Calculated properties

[r2SCAN+rVV10] Rb2Gd2TeS3 in P3m1, #156: net magnetic moment μ = 0.00 μ_B/atom
[DFT (r2SCAN)] Ti9NbAl2 in P4/mmm: CIE L* = 80, a* value = 0.00, colour coordinate b* = 1, CIELAB chroma C* = 1
[r2SCAN+rVV10] C13H20BrNO2 in P-1, #2: electron effective mass m* = 7.10 mₑ
[r2SCAN+rVV10] Cs2LuP2S7 in C2, #5: convex hull distance ΔE_hull = 0.0 meV/atom, cohesive energy E_c = 4.12 eV atom⁻¹, volumetric mass density = 3.80 g/cm³
[DFT (r2SCAN)] BaAgAl in C2/m, #12: modulus of rigidity = 15.1 GPa, E = 39.8 GPa, Poisson's ratio (μ) = 0.32, volumetric mass density = 5.15 g/cm³, incompressibility K = 35.5 GPa, A_U = 3.8
[DFT (r2SCAN)] GaAlBSb3 in Imm2, #44 (remark: doubtful: the gap is so narrow that the bands may be inverted): electron effective mass m* = 0.07 mₑ
[r2SCAN+rVV10] C2H8Cl3CuN in P-1, #2: E_VBM − E_VBM(opposite spin) = 0.16 eV, width of the fully spin-polarized energy window above the CBM = 0.00 eV
[r2SCAN shifted to the HSE06 gap] Ag2Mg2TeO6 in C2/m, #12: static index of refraction (electronic only) = 1.89, ε_∞ = 3.57, n at 589 nm = 1.93, long-wavelength Δn = 0.010, birefringence at 589 nm = 0.015, Abbe value = 28
[r2SCAN+D3] body-centered orthorhombic BeH2: elastic constant C33 = 98.4 GPa, elastic constant C44 = 34.5 GPa, elastic constant C66 = 27.2 GPa
[r2SCAN+rVV10] ZrO2(100) [Pca21] on a BiVO4(010) [C2/c] substrate: separation work = 2.21 J m⁻², d_min (film–substrate) = 2.26 Å, interface dipole potential = -0.140 eV
[DFT (r2SCAN)] Cs2Te4O9 in I-42d: convex hull distance ΔE_hull = 0.0 meV/atom, cohesive energy E_c = 3.73 eV atom⁻¹, volumetric mass density = 5.08 g/cm³, SOC-corrected formation energy = -1.312 eV atom⁻¹
[HSE06+D3] WSe2 in P-6m2, #187, (0001)-plane biaxial strain: +3%: electron effective mass m* = 0.39 mₑ
[DFT (r2SCAN)] RbY(SeO3)2 in Pnma, #62: highest polar LO phonon frequency = 884 1/cm
[r2SCAN+rVV10 with HSE06 band edges] Ba2CaAl2P4 in C2/m, #12, vanadium substitutional on Al, in the growth regime where the defect forms most readily: E_f(q = +2, E_F = E_VBM) = 0.40 eV, E_f(q = +1, E_F = E_VBM) = 0.40 eV, E_f(q = 0, E_F = E_VBM) = 0.76 eV, E_f(q = -1, E_F = E_VBM) = 1.85 eV, E_f(q = -2, E_F = E_VBM) = 3.45 eV
[DFT (r2SCAN)] Pd2PtCdIn2 in Pmc21, #26: hyperbolic bandwidth = 0.00 eV, CIELAB chroma C*_ab = 17, L* colour parameter = 74, a* = 14, b* = 9, minimum principal-axis plasma energy ħω_p,min = 6.58 eV
[r2SCAN+rVV10] Y7Bi4 in C2/m, #12: atomic volume = 30.1 Å^3/atom
[r2SCAN+rVV10] Ba2ZnHfTe5 in Cmc21, #36: C44 = 14.0 GPa, C55 = 30.4 GPa, C66 = 23.7 GPa
[DFT (r2SCAN)] LiBaPuS3 in Cmcm, #63: convex hull distance ΔE_hull = 0.0 meV/atom, cohesive energy E_c = 4.74 eV atom⁻¹, volumetric mass density = 5.43 g/cm³, SOC-corrected formation energy = -2.109 eV atom⁻¹
[DFT (PBEsol)] HfTeH2 in R3m, #160: lowest ω_opt(Γ) (< 0 if imaginary) = 137.9 1/cm
[HSE06 with r2SCAN's spin-orbit shift] PtS2 on HfSeS: calculated E_g(HfSeS) = 1.41 eV, calculated E_g(PtS2) = 2.62 eV
[hybrid DFT (HSE06)] Sr3In2O5Te in P4/mmm, #123: K_0 = 85 GPa
[hybrid DFT (HSE06)] BaZnGe3 in I4mm, #107: lowest ω_opt(Γ) (< 0 if imaginary) = 85.84 1/cm
[BEEF-vdW] RhNiAl2 in Fm-3m, #225: K_0 = 170 GPa
[HISS] MgCd4S4Te in R3m, #160, uniaxially strained by -1.2% along [0001]: calculated band gap = 1.28 eV
[r2SCAN+rVV10] Cu(111) [Fm-3m] on a ScN(100) [Fm-3m] substrate, lattice match 2 (remark: this method failed a lab check: work of separation): separation work = 1.58 J m⁻²
[r2SCAN+U] (10-12)-oriented Fe2BP3O12 surface in P63/m, #176, terminated by O over a half-occupied layer of O, a half-occupied layer of O, a half-occupied layer of O, P, P, Fe and 2 O: surface energy γ = 0.90 J m⁻²
[r2SCAN+U+rVV10] MoCl3 in P-31c, #163: Mo 4d orbital occupancy per atom = 4.5, DOS-weighted average of E − E_VBM over occupied Mo 4d states = -2.55 eV, Cl 3p orbital occupancy per atom = 5.4, DOS-weighted average of E − E_VBM over occupied Cl 3p states = -2.48 eV
[DFT (r2SCAN)] Hf2Zr6Co3Au in C222, #21: modulus of rigidity = 24.1 GPa, E = 67.5 GPa, Poisson's ratio (μ) = 0.40, volumetric mass density = 9.27 g/cm³, incompressibility K = 106 GPa, A_U = 1.8
[DFT (r2SCAN)] Ba2Au4ZnGe3 in P-4m2, #115: C11 = 120 GPa, C12 = 35.9 GPa, C13 = 60.8 GPa, C33 = 102 GPa, C44 = 35.5 GPa, C66 = 17.0 GPa
[DFT (r2SCAN)] Hf3TiO8 in R-3m, #166, under 12 GPa: orientationally averaged effective hole mass (harmonic average) = 0.737 mₑ
[r2SCAN+rVV10] BiAsSe3 in P21/m: closest As–Se contact distance = 2.41 Å, closest Bi–Se contact distance = 2.80 Å
[DFT (PBEsol)] WSO2 in P4/mmm, #123: polycrystalline shear modulus in the Voigt-Reuss-Hill approximation = 92.64 GPa, Hill-averaged Young's modulus = 237.4 GPa, ν_H = 0.281, longitudinal sound velocity v_l (polycrystalline) = 7.082 km/s, transverse sound velocity v_t of the polycrystalline aggregate = 3.908 km/s, Θ_D (elastic) = 504.6 K